DFT results

At the r2SCAN meta-GGA level, hexagonal LuKTe2 [P63/mmc, no. 194] shows a cell volume (8 atoms) of 276.4 Å³.
According to DFT (PBE), orthorhombic Nb2CN [Imm2, no. 44] has a cell volume (8 atoms) of 89.40 Å³.
At the r2SCAN meta-GGA level, rhombohedral ordered GeS0.75Te0.25 [R3m, no. 160] shows a cell volume (hexagonal axes, 24 atoms) of 607.3 Å³ and a volume per atom of 25.30 Å³.
According to vdW-DF-cx, triclinic ruthenium tetraphosphide has a cell volume of 232.2 Å³ and a number of atoms in the cell of 15.
At the SevenNet-l3i5 (machine-learned potential) level, argyrodite Li6PO5Br shows a cell volume (52 atoms) of 591.2 Å³ and a volume per atom of 11.37 Å³.
According to HSE06 hybrid DFT, tetragonal Zn2HgCdSe4 [P-42m, no. 111] has a cell volume of 208.3 Å³, a number of formula units Z of 1 and a volume per atom of 26.04 Å³.
According to revPBE, cubic MgO (magnesium monoxide) [Fm-3m, no. 225] has a cell volume of 78.74 Å³ and a number of formula units Z of 4.
According to r2SCAN meta-GGA, Pd5ZnSb [P4/mmm] has a cell volume of 115.6 Å³ and a number of atoms in the cell of 7.